compound  space group  theory  E_g (HSE06) [eV]
Fe₃O₄  C2/m  HSE06 hybrid DFT  0.71
LiReO₃  R3c  HSE06 hybrid DFT  0.39
Ni₃Fe₃O₈  Imm2  HSE06 hybrid DFT  1.70
CsCoFeO₄  P222₁  HSE06 hybrid DFT  2.72